First-principles data

| Crystal | Symmetry | Functional | Remark | Calculated energy gap [eV] | observed |
|---|---|---|---|---|---|
| rhombohedral SrAl₂O(BO₃)₂ | R3̄c, rhombohedral | GW (G₀W₀@r2SCAN) | - | 8.16 | - |
| stannite Cu₂ZnSiS₄ | I4̄2m, tetragonal | DFT-HSE06 | doubtful: the cell isn't fully relaxed | 2.58 | Cu2ZnSiS4 (α, orthorhombic): band gap 3.25 eV |